| formula | symmetry | functional | result |
|---|---|---|---|
| Ru4Al3Ge | Pmmm, orthorhombic | DFT-HSE06 | unit cell volume 105.1 Å³; number of atoms in the cell 8 |
| LaThPa8 | P4/nmm, tetragonal | DFT-r2SCAN | unit cell volume 533.4 Å³; number of atoms in the cell 20; volume per atom 26.67 Å³ |
| eta-TiNi3 | P6_3/mmc, hexagonal | rev-vdW-DF2 | unit cell volume 184.5 Å³; number of formula units Z 4 |
| spinel-type HgAl2Se4 | - | DFT-PBE | unit cell volume 1331 Å³; number of atoms in the cell 56; volume per atom 23.77 Å³ |